According to HSE06, Sr2Sn (Fm-3m) has a unit cell volume (Z = 4) of 514.9 Å³.
According to PBEsol, FeCu5Pt2 (I4/mmm) (remark: not the ground state) has a volume of the conventional unit cell (16 atoms) of 198.5 Å³.
At the PBEsol level, Mg4As2Se (P-6m2) shows a volume of the unit cell (7 atoms) of 189.5 Å³.
According to vdW-DF2, Ga1 N2 Y1 (P3m1) has a cell volume V (Z = 1) of 65.23 Å³.
At the PBEsol level, HgZn2SeTe2 (Imm2) shows a volume of the conventional unit cell (Z = 2) of 336.8 Å³.
At the r²SCAN+rVV10 level, ordered Sn0.5Ge0.5Se (Pmc2_1) shows a volume of the unit cell of 202.5 Å³, a number of atoms in the cell of 8 and a volume per atom of 25.31 Å³.
At the r2SCAN level, As2 Bi1 Zr5 (I4/mcm) shows a volume of the conventional unit cell (32 atoms) of 666.2 Å³ and a volume per atom of 20.82 Å³.
At the r2SCAN level, CoRh2 (Pnma) shows a unit cell volume (12 atoms) of 156.4 Å³.
At the r²SCAN+U level, Cs4NaPu3Br12 (C2/m) shows a unit cell volume (40 atoms) of 1595 Å³.
At the r²SCAN+D3(BJ)-ATM level, Ga1 Y3 Zn2 (P4/mmm) shows a volume of the unit cell of 134.2 Å³ and a number of atoms in the cell of 6.
According to r²SCAN+rVV10, Cl4 Cr1 K2 (C2/m) has a unit cell volume of 439.2 Å³ and a number of atoms in the cell of 14.
At the PBEsol level, N3 Nb2 Ti1 (P-3m1) shows a unit cell volume (Z = 1) of 60.60 Å³ and a volume per atom of 10.10 Å³.
According to r2SCAN, Ba1 O4 Os1 Rb2 (I-4) has a volume of the unit cell of 304.0 Å³, a number of atoms in the cell of 16 and a volume per atom of 19.00 Å³.
According to rSCAN, Hg3Te2I2 (I213) has a unit cell volume (28 atoms) of 1046 Å³.
At the LDA level, Al2 As3 Bi1 Ga2 (R3m) shows a volume of the unit cell (hexagonal axes, 24 atoms) of 581.4 Å³ and a volume per atom of 24.23 Å³.
According to EAM (force field), Mo4 W3 (R3m) has a unit-cell volume (hexagonal axes, Z = 3) of 332.5 Å³.